First-principles data

Crystal, Space group, Functional, Result
Be3AlN3, "P-31m, no. 162", r2SCAN, unit cell volume 102.1 Å³; number of atoms in the cell 14; volume per atom 7.290 Å³
Cs2CaYBr6, "R3m, no. 160", r²SCAN+rVV10, unit cell volume (hexagonal axes) 2144 Å³; number of atoms in the cell 60; volume per atom 35.74 Å³